First-principles data

formula & symmetry & system & theory & remark & result \\
\hline
K$_{4}$BaTa$_{6}$Si$_{4}$O$_{26}$ & Amm2, orthorhombic & $\mathrm{Ce_{Ta}}$ & the study of a defect (r2SCAN, against HSE06's band edges, with one trapped carrier's self-interaction removed) & - & E$_{f}$(defect) at E$_{F}$ = (E$_{V}$ + E$_{C}$)/2 for the most favorable chemical potentials 1.37 eV \\
Ta$_{6}$W$_{3}$Ru & P2$_{1}$/m, monoclinic & recoil-free γ-ray resonance absorption by ruthenium-99 & r2SCAN & - & Ru isomer shift relative to Ru metal 0.01 mm/s; ruthenium nuclear quadrupole coupling e²Qq -0.09 mm/s; Ru-site V$_{zz}$ -1.18 ×10²¹ V/m²; EFG asymmetry parameter η at the Ru site 0.59 \\
Cu$_{2}$InSeS$_{2}$ & Cc, monoclinic & - & r2SCAN & - & ħω_p 2.55 eV; rms Fermi velocity ⟨v_F²⟩^(1/2) 3.33 ×10⁵ m/s; product of electrical resistivity ρ and carrier mean free path λ 26.9 ×10⁻¹⁶ Ω m²; lowest plasma frequency ω$_{p}$ 2.22 eV; highest plasma frequency ω$_{p}$ in any direction 3.01 eV; product of bulk resistivity and mean free path (ρ$_{0λ}$) along the optimal axis 19.5 ×10⁻¹⁶ Ω m² \\
Li3Mn2Cl8 & C2/m & - & Boltzmann equation in r2SCAN+U+rVV10 & - & mean fractional linewidth ⟨Γ/ω⟩ at T = 300 K from the r2SCAN+U phonon Boltzmann equation 17.1 % \\
Si$_{85}$O$_{9}$H$_{6}$ glass (at.%, 2.171 g/cm3) & - & - & r2SCAN+rVV10 & a learned potential made the glass & amorphous limit of thermal conductivity (Cahill–Pohl) at 300 K 1.0 W m-1 K-1; Cahill–Pohl κ$_{min}$(T → ∞) 1.2 W m-1 K-1; longitudinal sound velocity v$_{l}$ 7.20 km s⁻¹; transverse speed of sound 4.24 km s⁻¹ \\
Sc$_{2}$Ir$_{5}$B$_{2}$P & P4/mbm, tetragonal & - & r2SCAN & - & wavelength of the reflectance dip 710 nm; reflectivity at the dip 46 % \\
MnMoSe4 & Cm & - & HSE06 & - & theoretical lowest direct bandgap 0.25 eV \\
Ba$_{2}$LuCrO$_{6}$ & Fm$\bar{3}$m, cubic & - & r2SCAN+U & - & depth of the opposite-spin VBM below the overall VBM 0.39 eV; CBM offset between the two spin channels 1.00 eV \\
Co$_{2}$PtNiCu$_{4}$ & P3m1, trigonal & - & HSE06 & doubtful: it includes the strain energy of another functional's geometry & formation enthalpy -0.01 eV/atom \\
LiTiTe$_{2}$ & P$\bar{3}$m1, trigonal & - & r2SCAN & - & EFG asymmetry parameter η at the Te site 0.00 \\
Sr$_{2}$BiGaSe$_{5}$ & Cmc2$_{1}$, orthorhombic & T = 300 K & r2SCAN+rVV10 & - & upper cut-off frequency enclosing 50% of the integrated spectral thermal conductivity κ(ω) for 100 nm grains 41 cm-1; upper cut-off frequency enclosing 90% of the integrated spectral thermal conductivity κ(ω) for 100 nm grains 124 cm-1 \\
CaLa4Al2 & R-3m & - & r2SCAN & - & partial DOS of Ca 3d states at E$_{F}$ per eV and Ca atom 0.21; partial DOS of La 5d states at E$_{F}$ per eV and La atom 0.98; partial DOS of La 4f states at E$_{F}$ per eV and La atom 0.077; partial DOS of Al 3p states at E$_{F}$ per eV and Al atom 0.17 \\